Task: estimate the hybrid DFT (HSE06) result for a V_Hf center in monoclinic lithium hafnate (Li2HfO3) [C2/c].
Answer: E(+4/+3) - E_VBM 0.48 eV, E_CBM - E(+4/+3) 5.54 eV, E(0/−1) - E_VBM 1.77 eV, E_CBM - E(0/−1) 4.25 eV, E(−1/−4) - E_VBM 1.80 eV and E_CBM - E(−1/−4) 4.22 eV

Q: What does r²SCAN+rVV10 give for monoclinic C8H10N8O4Zn2 [C2/c]?
A: The energy above the hull (EAH) is 129 meV/atom, the cohesive energy is 4.72 eV/atom and the mass per unit volume is 1.75 g/cm3.

Q: What does hybrid DFT (HSE06) give for tetragonal Ca4CsK2RbSb4 [I4mm]?
A: The E_f is -0.90 eV/atom.

Task: estimate the r²SCAN+rVV10 result for tetragonal OSbSe2Y [P4/nmm].
Answer: first-neighbor distance r(Y–O) 2.26 angstrom and first-neighbor distance r(Sb–Se) 2.55 angstrom

Task: estimate the DFT-PBEsol result for rhombohedral Al3As3B2P2 [R3m].
Answer: directionally averaged hole effective mass (harmonic mean) 0.285 m_e, modulus of rigidity (Hill average) 52.90 GPa, Young's modulus E in the Hill approximation 133.1 GPa, stiffness matrix element C11 159.3 GPa and stiffness matrix element C12 48.71 GPa

Q: What does r²SCAN+rVV10 with HSE06 band edges give for Ni on Cd's site in wurtzite CdSe [P63mc] (in the growth that favours it most)?
A: The E_f(q = +2, EF = E_VBM) is 1.21 eV, the E_f(q = +1, EF = E_VBM) is 0.44 eV, the E_f(q = 0, EF = E_VBM) is 0.69 eV and the E_f(q = -1, EF = E_VBM) is 2.36 eV.

Task: estimate the r²SCAN+U result for orthorhombic CrO4Rh [Cmmm].
Answer: absorption cross section per unit volume of a small sphere in water from 400 to 700 nm 10 μm²/μm³ and absorption cross section per unit volume of a small sphere in water from 700 to 1350 nm 13 μm²/μm³

Task: estimate the r²SCAN+rVV10 result for Ag2TaNbTe5 [Cmc21].
Answer: mass per unit volume 8.52 g/cm3, energy above the convex hull of competing phases 115 meV/atom, cohesive energy 4.01 eV/atom and N(EF) 0.50 per eV per atom